Computed values

Crystal	Space group	System	Functional	Remark	Surface electron affinity (EA) [eV]
Tm$_2$OS$_2$	P2$_1$/c	(001) slab, top layer S, then S and O, from the bulk band edges	HSE	4f levels left out	3.2
BaGa$_2$O(BO$_3$)$_2$	R32	(10$\bar{1}$4) slab, top layer O, then Ga, O and O, from the bulk band edges	HSE	-	1.5
YZnPO	R$\bar{3}$m	(10$\bar{1}$1) slab, top layer Zn, then P and O, from the bulk band edges	r²SCAN	-	2.3
YAgSn$_2$Se$_4$	P2/m	(10$\bar{1}$) slab, top layer a half-occupied layer of AgSnSe$_2$, then YSnSe$_2$, from the bulk band edges	HSE	-	4.1
Ba2HfOS3	Immm	(010) surface, 5.0 Å film	r2SCAN+D3(BJ)	-	1.8
Sr-åkermanite (Sr2MgSi2O7)	P-421m	(100) surface, ending in O over Sr, from the bulk band edges	r²SCAN	-	2.1